| compound | space group | theory | volume of the conventional unit cell (24 atoms) [Å³] | volume per atom [Å³] |
|---|---|---|---|---|
| RuGa2 | Fddd | DFT-HSE06 | 334.8 | 13.95 |